{"formula": "ordered TlBr0.25Cl0.75", "sg": "Pmmm, #47", "xc": "r²SCAN+rVV10", "average electron effective mass [m₀]": 0.26}
{"formula": "ZnGa2Te2Se2", "sg": "C2", "xc": "N12", "formation energy per atom [eV atom⁻¹]": -0.47}
{"formula": "C3H9F6N3O2V2", "sg": "P2221, #17", "case": "neutral Va(O), at the O-rich extreme", "xc": "r²SCAN+U+rVV10", "E_f [eV]": 3.64}
{"formula": "FeN2", "sg": "Pnnm, #58", "xc": "PBEsol+DMFT", "largest lasting magnetic moment of any d shell in the paramagnetic regime [Bohr magnetons]": 0.828, "largest instantaneous d-shell magnetic moment [Bohr magnetons]": 1.778, "quasiparticle mass enhancement 1/Z": 2.036}
{"formula": "TiW(100) [bcc (100)]/GeAsSe(001)", "xc": "r²SCAN+rVV10 with HSE06 band edges", "remark": "this method failed a lab check: a barrier's change between two metals on one substrate", "Schottky barrier height for electrons [eV]": 1.32, "Schottky barrier height for holes [eV]": 0.96}
{"formula": "NdGa2", "sg": "P6/mmm", "xc": "DFT-r2SCAN", "elastic constant C11 [GPa]": 184, "elastic constant C12 [GPa]": 47.0, "elastic constant C13 [GPa]": 34.2, "elastic constant C33 [GPa]": 120, "elastic constant C44 [GPa]": 60.8}
{"formula": "C11H13Cl2N3OPt", "sg": "P-1, #2", "xc": "r²SCAN+rVV10", "number of 2p electrons per nitrogen atom in filled states": 3.3, "centroid of the occupied N 2p PDOS (E_VBM = 0) [eV]": -6.18, "number of 1s electrons per hydrogen atom in filled states": 0.6, "centroid of the occupied H 1s PDOS (E_VBM = 0) [eV]": -5.95, "number of 5d electrons per platinum atom in filled states": 8.4, "centroid of the occupied Pt 5d PDOS (E_VBM = 0) [eV]": -1.85}
{"formula": "(0001) InLaTeO6 surface", "sg": "P-31c, #163", "case": "terminated by a half layer of La, with 3 O beneath", "xc": "DFT-r2SCAN", "height of occupied surface states above the valence-band maximum (VBM) [eV]": 0.31, "isotropic surface stress f (tensile positive) [N/m]": -1.3}
{"formula": "RbSbTe2", "sg": "R-3m", "xc": "DFT-HSE06", "theoretical energy band gap [eV]": 1.18}
{"formula": "CsK2TlCl4", "sg": "P2/m", "case": "+2.4% biaxial strain in the (001) plane", "xc": "DFT-PBEsol", "remark": "without LO-TO splitting", "top zone-centre optical mode [cm-1]": 149}
{"formula": "AlAuLa2Te5", "sg": "Cmc21, #36", "xc": "r²SCAN+rVV10", "number of 5d electrons per lanthanum atom in filled states": 1.9, "number of 4f electrons per lanthanum atom in filled states": 0.2, "centroid of the occupied La 4f PDOS (E_VBM = 0) [eV]": -1.64, "number of 5d electrons per gold atom in filled states": 9.7, "centroid of the occupied Au 5d PDOS (E_VBM = 0) [eV]": -4.53, "number of 3p electrons per aluminum atom in filled states": 1.9}
{"formula": "half-Heusler BiNiDy", "xc": "DFT-r2SCAN", "specific heat at constant volume at 298 K [J/g·K]": 0.169}
{"formula": "PdHf2", "sg": "Fd-3m, #227", "xc": "SOGGA", "average DOS within approximately ±0.4 eV of the Fermi level [states/eV per atom]": 1.052}
{"formula": "heazlewoodite-type Ni3Se2", "xc": "DFT-r2SCAN", "electron–phonon mass-enhancement parameter λ": 0.15, "relative contribution of the three lowest phonon branches to λ [%]": 26, "superconducting transition temperature [K]": 0.00, "superconducting Tc from anisotropic theory [K]": 0.00, "γ (with electron-phonon mass enhancement) [mJ/(K² mol of formula units)]": 6.0, "spin-summed density of states at the Fermi energy [per eV per atom]": 0.44}
{"formula": "La4O4Se3", "sg": "Amm2", "xc": "DFT-r2SCAN", "ν of the strongest IR band [cm-1]": 284, "intensity of the strongest IR band [km/mol]": 2432, "sum of IR intensities [km/mol]": 8610, "highest polar LO phonon frequency [cm-1]": 508}
{"formula": "Rh3La2", "sg": "Fdd2, #43", "xc": "DFT-r2SCAN", "ħω_p (intraband, unscreened) [eV]": 2.08, "smallest eigenvalue of the unscreened plasma frequency tensor [eV]": 1.61, "position of the lowest plasmon resonance [eV]": 10.15, "solar absorptance at zero transmittance [%]": 41, "visible light transmittance of a 10 nm film [%]": 17, "energy width ΔE of the hyperbolic window [eV]": 0.00}
{"formula": "cubic BN", "case": "(Si(B) + S(N)) complex", "xc": "DFT-HSE06", "remark": "shallow levels aren't counted", "highest stable charge state q_max [e]": 2, "minimum stable defect charge q [e]": 0}
{"formula": "Ti2VMn5B2", "sg": "P4/mbm", "xc": "DFT-r2SCAN", "D(E_F) [per eV per atom]": 0.44}
{"formula": "Ag2RbCs3Sb2", "sg": "Pm, #6", "xc": "r²SCAN+rVV10", "average electron effective mass [m₀]": 0.47}
{"formula": "RbGaCr2O8", "sg": "C2/m", "case": "interstitial H, in equilibrium with the phases into which the crystal would decompose", "xc": "r²SCAN with HSE06 band edges", "formation energy (E_F = E_g/2) [eV]": 0.66}
{"formula": "SnCdCu2S2Te2", "sg": "Fmm2, #42", "xc": "DFT-PBEsol", "minimum optical phonon frequency ω_min at the Γ point (imaginary modes negative) [cm-1]": 44.26, "lattice thermal conductivity at 300 K, averaged over x, y and z [W/(m·K)]": 3.606, "mean phonon thermal conductivity κ_ph at 300 K, excluding phonon-isotope scattering [W/(m·K)]": 3.651}
{"formula": "ordered Mg0.5Cd0.5S", "sg": "P4/mmm, #123", "xc": "DFT-PBEsol", "bulk modulus [GPa]": 83}
{"formula": "MgSn2O3", "sg": "Pmn21, #31", "case": "biaxially strained by +2% in the (001) plane, cell otherwise fixed", "xc": "DFT-r2SCAN", "mean distance to the closest neighbouring atom [Å]": 1.998, "minimum first-shell distance around Mg [Å]": 1.917, "maximum first-shell Mg–neighbour separation r_max [Å]": 1.927}
{"formula": "BaCu2SnSeS3", "sg": "P1", "xc": "r²SCAN and r²SCAN+rVV10", "remark": "signs depend on the cell's orientation", "r22 (electronic contribution) [pm/V]": 5.75, "r43 (electronic contribution) [pm/V]": -5.97, "r32 (electronic contribution) [pm/V]": -4.29, "r11 (electronic contribution) [pm/V]": -3.40, "r21 (electronic contribution) [pm/V]": 4.27, "r62 (electronic contribution) [pm/V]": 2.98}